First-principles data

compound, symmetry, theory, remark, result
CsKNa3H5, Cm, LDA, -, volume of the unit cell 347.0 Å³; number of formula units Z 2; volume per atom 17.35 Å³
AlInPAs, #156, MACE-MPA-0 (machine-learned potential), -, unit cell volume 99.02 Å³; number of formula units Z 1
InGa2AlP4 (indium gallium aluminum phosphide), #6, r2SCAN, -, unit cell volume 173.2 Å³; number of formula units Z 1
ScMoC2 (scandium molybdenum carbide), #194, HSE12+SOC, -, unit cell volume 86.90 Å³; number of formula units Z 2; volume per atom 10.86 Å³
Sr2HfNbO6 (strontium hafnium niobium oxide), #123, SevenNet-0 (machine-learned potential), -, cell volume (10 atoms) 139.7 Å³
Ti6Al2C (titanium aluminum carbide), #123, r2SCAN, -, unit cell volume 138.7 Å³; number of formula units Z 1
Li-Cu-In compound LiCuIn4, #97, MACE-MPA-0 (machine-learned potential), -, unit cell volume 252.8 Å³; number of formula units Z 2; volume per atom 21.07 Å³
SrAg2Sn2, I4/mmm, r2SCAN, -, cell volume V (Z = 2) 256.8 Å³
rock-salt YS, Fm-3m, r2SCAN, -, volume of the unit cell 168.8 Å³; number of formula units Z 4; volume per atom 21.10 Å³
La-Al compound LaAl2, #141, PET-OMAD-S (machine-learned potential), -, unit cell volume 258.6 Å³; number of atoms in the cell 12; volume per atom 21.55 Å³
PbInHfF7 (lead indium hafnium fluoride), #8, HSE06, -, volume of the conventional unit cell 346.6 Å³; number of atoms in the cell 20
Sc-Cu-Al compound ScCu2Al, #225, PBE, -, unit cell volume (Z = 4) 239.7 Å³
NiCuAl4, P3m1, EAM (force field), doubtful: it relaxed to a cell whose proportions differ from the given one's by over 8%, volume of the conventional unit cell (6 atoms) 90.21 Å³
CsUNbO6 (cesium uranium niobium oxide), #14, r2SCAN, -, unit-cell volume (Z = 4) 685.1 Å³
Pt-Cu-Al compound PtCu3Al6, #156, r2SCAN, -, volume of the conventional unit cell (10 atoms) 149.7 Å³
Re2O7 (rhenium oxide), #19, revPBE, it relaxed far from the starting structure, cell volume 1503 Å³; number of formula units Z 8; volume per atom 20.88 Å³
Ag16Cu8RuO4(PO4)7, P1, r2SCAN, -, volume of the unit cell (64 atoms) 822.4 Å³
Co3In2O8 (cobalt indium oxide), #12, r2SCAN, -, cell volume V 269.9 Å³; number of formula units Z 2
ordered Ga0.25Al0.75N, #156, PET-MAD-S 1.6 (machine-learned potential), -, unit cell volume (8 atoms) 85.27 Å³
K, Im-3m, r2SCAN, -, unit cell volume 152.8 Å³; number of atoms in the cell 2
MgSn6O12 (magnesium tin oxide), #148, r2SCAN, -, "unit cell volume (hexagonal axes, Z = 3) 709.1 Å³"
Sc-Rh-Ni-In compound ScRhNiIn, #216, PET-OMat-S (machine-learned potential), -, volume of the unit cell 260.0 Å³; number of formula units Z 4
SrTa4O11 (strontium tantalum oxide), #182, HSE06, -, unit-cell volume (32 atoms) 417.6 Å³; volume per atom 13.05 Å³
K2MgCdP2 (potassium magnesium cadmium phosphide), #115, r2SCAN, -, cell volume 151.6 Å³; number of atoms in the cell 6